## K2LuReH6 (Fm-3m)
r²SCAN+rVV10 results
mass density: 6.08 g/cm^3
crystal binding energy relative to isolated atoms: 2.95 eV/atom

## Ta2Pt3Se8 (Pbam)
DFT (r2SCAN) results
mass density: 8.64 g/cm^3
E_hull (compound itself excluded from the hull): -52 meV atom⁻¹
crystal binding energy relative to isolated atoms: 4.81 eV/atom

## Li6NI3 (I4/m)
DFT (r2SCAN) results
mass density: 3.36 g/cm^3
E_hull (compound itself excluded from the hull): 15 meV atom⁻¹
crystal binding energy relative to isolated atoms: 2.82 eV/atom

## EuRe2B6 (Immm)
DFT-PBE results
mass density: 10.59 g/cm^3
E_hull (compound itself excluded from the hull): 72 meV atom⁻¹
crystal binding energy relative to isolated atoms: 6.49 eV/atom
N(EF): 0.43 per eV per atom